Computed values

copper zinc antimonide CuZnSb in #216 by HSE06 hybrid DFT → theoretical band gap with spin-orbit coupling 0.00 eV
zirconium indium antimonide Zr$_{2}$InSb$_{2}$ in #127, antimony-121 Mössbauer spectra by r2SCAN meta-GGA → isomer shift against InSb (Sb) 0.96 mm/s, quadrupole coupling (Sb) -4.36 mm/s, field gradient Vzz (Sb) 9.94 ×10²¹ V/m², field gradient's asymmetry (Sb) 0.13
RbHfSe3 in C2/m by r2SCAN+rVV10 → distance to the next valence band 1.25 eV
UH₄C₈O₆ in P1̄ by r2SCAN+rVV10 → electrons per atom (filled shells, U 6d) 1.7, band centre from the valence band top (filled shells, U 6d) -3.92 eV, electrons per atom (filled shells, U 5f) 2.6, band centre from the valence band top (filled shells, U 5f) -2.05 eV, electrons per atom (filled shells, H 1s) 0.7, band centre from the valence band top (filled shells, H 1s) -5.11 eV
Ag-Cu compound Ag$_{6}$Cu in #166 by EAM (force field) → shear modulus (Hill average) 32.20 GPa, Young's modulus (Hill average) 87.98 GPa, elastic constant C11 162.7 GPa, elastic constant C12 86.21 GPa, elastic constant C13 77.82 GPa, elastic constant C33 177.0 GPa
cadmium vanadium oxide CdV$_{2}$O$_{4}$ in #88 by r2SCAN+U → theoretical least direct gap slope with log volume 0.64 eV, log moment slope with log volume 0.19, hydrostatic bulk modulus 173 GPa
Sr-Pt-Zn compound SrPtZn in #62 by r2SCAN meta-GGA → bulk modulus 73 GPa
CaMgPH in #129 by PET-OMAD-S (machine-learned potential) → shear modulus (Hill average) 29.73 GPa, Young's modulus (Hill average) 73.32 GPa, elastic constant C11 118.2 GPa, elastic constant C12 12.27 GPa, elastic constant C13 33.95 GPa, elastic constant C33 45.60 GPa
ScTi2Co3 in P4/mmm by r2SCAN meta-GGA → nearest neighbours (Ti–Co) 2.54 Å, nearest neighbours (Sc–Co) 2.76 Å
ordered GaSb$_{0.75}$P$_{0.25}$ in #121 by G0W0@r2SCAN (with r2SCAN's spin-orbit coupling added) → theoretical least direct gap by G0W0 with spin-orbit coupling 0.96 eV, theoretical excess of the least direct gap over the band gap by G0W0 with spin-orbit coupling 0.00 eV
KAgMnI4 in I-4 by r2SCAN+U+rVV10 → field gradient Vzz (Mn) 8.15 ×10²¹ V/m², field gradient's asymmetry (Mn) 0.00, quadrupole coupling size (Mn) 65.0 MHz, highest NQR line (Mn) 19.5 MHz, field gradient Vzz (I) 18.0 ×10²¹ V/m², field gradient's asymmetry (I) 0.85
Fm-3m Rb2Se(110) on P-4m2 Ga2AsP(100) [zincblende (110)] by r2SCAN+rVV10 with HSE06 band edges → valence offset (film less substrate) -1.36 eV, conduction offset (film less substrate) -0.49 eV
Gd2O2(CO3) in Ama2 by r2SCAN meta-GGA → hole mass (along a) 1.9 m_e, hole mass (along c) 2.5 m_e, hole mass (along b) 9.0 m_e
Ti-Rh-Au compound TiRhAu$_{4}$ in #8 by r2SCAN meta-GGA (remark: metallic, and in good metals electrons carry most of the heat) → bulk over shear modulus 3.66, longitudinal sound speed 3.58 km/s, transverse sound speed 1.60 km/s, mean sound speed 1.81 km/s, Debye temperature 210 K, minimum lattice thermal conductivity 0.58 W/(m K)
ordered GeTe$_{0.8}$Se$_{0.2}$ in #12, (11$\bar{1}$)-oriented surface, outermost layer half a layer of Ge, subsurface Te, Ge and Se, from the bulk band edges by HSE06 hybrid DFT → surface ionization energy 4.37 eV
Ag$_{2}$Se$_{2}$O$_{7}$ in #12 by r2SCAN meta-GGA → theoretical band gap 0.72 eV
Si$_{2}$CN$_{4}$ in #41 by DFT (PBEsol) → volume 13.4 Å³ per atom
Ge(SO$_{4}$)$_{2}$ (germanium(IV) sulfate) in #15 by r2SCAN+rVV10 (remark: without LO-TO splitting) → top optical phonon 1390 cm⁻¹
(NH$_{4}$)$_{3}$P$_{3}$O$_{6}$N$_{3}$H$_{3}$·H$_{2}$O in #4 by r2SCAN+rVV10 → electron mass (at 5° from [101]) 0.51 m_e, electron mass (along b) 0.53 m_e, electron mass (at 2° from [10−1]) 0.54 m_e
C$_{12}$H$_{8}$Br$_{2}$O$_{4}$S$_{2}$ in #15 by r2SCAN+rVV10 → hole mass (at 20° from the normal to the bc plane) 0.78 m_e, hole mass (along b) 2.5 m_e, hole mass (at 20° from c) 7.5 m_e
Sr2NiMoO6 in Fm-3m by r2SCAN+U → energy above hull 6 meV/atom, density 5.79 g/cm³
samarium cobalt hydride SmCoH$_{6}$ in #166 by r2SCAN shifted to the HSE06 gap → refractive index at long wavelengths 2.44, electronic permittivity 5.97, refractive index at 589 nm 2.56, birefringence at long wavelengths 0.061, birefringence at 589 nm 0.077, Abbe number 16
potassium lithium cadmium fluoride K$_{3}$Li$_{2}$CdF$_{9}$ in #164 by r2SCAN meta-GGA → net moment 0.13 μB per atom
thallium rhodium neptunium oxide Tl$_{2}$RhNp$_{3}$O$_{12}$ in #1 by r2SCAN shifted to the HSE06 gap → theoretical onset above band gap 0.00 eV, onset of direct absorption at 10 per μm 1.47 eV, direct absorption at 589 nm 0.026 per μm, efficiency of an ideal solar cell 0.5 μm thick by direct absorption 26.1 %